DFT results

According to DFT (r2SCAN), the Ce-Y-Ga compound CeYGa₃ (Cmcm, No. 63) has a heat of formation of -0.75 eV atom⁻¹.